Calculated properties

Task: estimate the r2SCAN+rVV10 with HSE06 band edges result for a film of Al(100) on Cu3TaTe4(100) (remark: this method failed a lab check: a barrier's change between two metals on one substrate).
Answer: electron injection barrier 0.643 eV and hole injection barrier 0.990 eV

Task: estimate the r2SCAN with HSE06 band edges result for NbRh on AlGaAs2(001) (remark: this method failed its lab check).
Answer: electron injection barrier 0.88 eV and hole injection barrier 0.86 eV

Task: estimate the r2SCAN with HSE06 band edges result for YSb on AlGaAs2(001) (remark: this method failed a lab check: a barrier's change between two contacts on one III–V crystal; this method failed a lab check: a barrier's change between two nitrides or other such compounds on Si or Ge).
Answer: electron injection barrier 0.85 eV and hole injection barrier 0.89 eV

Task: estimate the r2SCAN+rVV10 with HSE06 band edges result for P6/mmm TaB2(0001) on I-42d ZnSnP2(110) (remark: this method failed a lab check: a barrier's change between two metals on one substrate).
Answer: electron injection barrier 0.91 eV and hole injection barrier 0.80 eV

Q: What does r2SCAN+rVV10 with HSE06 band edges give for a film of bcc W(110) on B6P(10-11), lattice match 2 (remark: this method failed a lab check: a barrier's change between two metals on one substrate)?
A: The electron injection barrier is 1.25 eV and the hole injection barrier is 1.96 eV.

Task: estimate the r2SCAN+rVV10 with HSE06 band edges result for CuPd(110) deposited on LiTaO3(10−10) (lithium niobate type).
Answer: electron injection barrier 1.88 eV

Task: estimate the r2SCAN+rVV10 with HSE06 band edges result for a film of Y2BiO2(001) on MgSe(100) (remark: this method failed a lab check: a barrier's change between two metals on one substrate).
Answer: electron injection barrier -0.31 eV and hole injection barrier 2.85 eV

Q: What does r2SCAN+rVV10 with HSE06 band edges give for a film of Au(111) on rhombohedral LaAlO3(11-20) (remark: this method failed a lab check: a barrier's change between two metals on one substrate)?
A: The electron injection barrier is 2.04 eV and the hole injection barrier is 3.21 eV.

Q: What does r2SCAN+rVV10 with HSE06 band edges give for a film of ScB2(10-11) on RbI(110) (remark: this method failed a lab check: a barrier's change between two metals on one substrate)?
A: The electron injection barrier is 1.20 eV and the hole injection barrier is 3.40 eV.

Q: What does r2SCAN with HSE06 band edges give for the interface between Mo3P and AlN(10-10) (remark: this method failed its lab check)?
A: The electron injection barrier is 2.50 eV and the hole injection barrier is 3.11 eV.

Q: What does r2SCAN with hybrid band edges give for amorphous Hf0.9Ba0.1O1.9/Si (remark: a learned potential made the glass; this method failed its lab check)?
A: The conduction band discontinuity (barrier for electrons) is 1.687 eV and the valence band discontinuity (barrier for holes) is 3.251 eV.

Task: estimate the r2SCAN+rVV10 with HSE06 band edges result for a film of YZn(110) on ZnSe2(110) (remark: this method failed a lab check: a barrier's change between two metals on one substrate).
Answer: electron injection barrier 0.30 eV and hole injection barrier 1.35 eV

Task: estimate the r2SCAN with HSE06 band edges result for the interface between YGa6 and InAs(100) (remark: this method failed its lab check).
Answer: electron injection barrier -0.51 eV and hole injection barrier 0.76 eV

Q: What does r2SCAN+rVV10 with HSE06 band edges give for CuAu(101) deposited on HfO2(−111) (baddeleyite structure)?
A: The electron injection barrier is 2.20 eV.

Task: estimate the HSE result for C54-TiSi2(311) contact on Si(111) with Ga_Si at the interface (1.3×10¹⁴ per cm²) (remark: an idealized interface; the same calculation in r2SCAN failed its lab check).
Answer: n-type Schottky barrier height 0.61 eV and SBH for holes 0.54 eV

Task: estimate the r²SCAN result for Co_Ti at the C54-TiSi2(311)/Si(111) interface (1.3×10¹⁴ per cm²) (remark: another sort of site lies lower; an idealized interface; this method failed its lab check).
Answer: n-type Schottky barrier height 0.34 eV and SBH for holes 0.44 eV

Q: What does r2SCAN+rVV10 with HSE06 band edges give for a film of hexagonal C(0001) on ZnPtF6(12-32) (remark: this method failed a lab check: a barrier's change between two metals on one substrate)?
A: The electron injection barrier is 0.61 eV and the hole injection barrier is 3.66 eV.

Q: What does r2SCAN+rVV10 with HSE06 band edges give for Pm-3m ZrIr3(111) on Fm-3m Mg2Sn(111) (remark: this method failed a lab check: a barrier's change between two metals on one substrate)?
A: The electron injection barrier is -0.0858 eV and the hole injection barrier is 0.127 eV.

Task: estimate the r2SCAN with HSE06 band edges result for the interface between NiSi2 and Si(100), with interfacial Mo (remark: this method failed its lab check).
Answer: electron injection barrier 0.34 eV and hole injection barrier 0.78 eV

Q: What does r2SCAN with hybrid band edges give for amorphous Al0.8Mg0.2O1.4/1L MoSe2 (remark: a learned potential made the glass; this method failed its lab check)?
A: The conduction band discontinuity (barrier for electrons) is 2.07 eV and the valence band discontinuity (barrier for holes) is 3.113 eV.

Q: What does r2SCAN+rVV10 with HSE06 band edges give for RuAl(110) deposited on CaO(001) (rock salt type)?
A: The electron injection barrier is 2.26 eV.

Q: What does r2SCAN+rVV10 with HSE06 band edges give for a film of TiN(100) on RuAs2(010), lattice match 3 (remark: this method failed a lab check: a barrier's change between two metals on one substrate)?
A: The electron injection barrier is 0.0208 eV and the hole injection barrier is 0.977 eV.

Q: What does r2SCAN+rVV10 with HSE06 band edges give for a film of LaZn(110) on RuSi(110) (remark: this method failed a lab check: a barrier's change between two metals on one substrate)?
A: The electron injection barrier is 0.444 eV and the hole injection barrier is 0.252 eV.

Q: What does r2SCAN+rVV10 with HSE06 band edges give for R-3m PtCoO2(01-12) on Pnma PbBi2S4(001) (remark: this method failed a lab check: a barrier's change between two metals on one substrate)?
A: The electron injection barrier is -0.149 eV and the hole injection barrier is 1.43 eV.